With PBE+D3, we obtain for a sheet of InSe (two layers, parallel, Se over Se) a binding energy of the two layers of 0.179 J/m².
Calculations on an atomically thin sheet of ZrSSe (two layers, turned 180°, Se over S) with PET-MAD-S 1.6+D3(BJ) (machine-learned potential) yield a binding energy of the two layers of 0.236 J/m².
With PBE+D3(BJ), we obtain for an atomically thin sheet of BiSbSeTe2 (two layers, turned 180°, Te over Se) a binding energy of the two layers of 0.416 J/m².
With DFT (LDA), we obtain for an atomically thin sheet of CdF2 (two layers, turned 180°, F over Cd) a binding energy of the two layers of 0.511 J/m².
With PET-MAD-S 1.6+D3(BJ) (machine-learned potential), we obtain for a sheet of InGaTe2 (two layers, turned 180°, Te over Te) a binding energy of the two layers of 0.150 J/m².
Calculations on an atomically thin sheet of SnSe2 (two layers, parallel, Se over a deeper Se) with PBE+D3(BJ) yield a binding energy of the two layers of 0.351 J/m².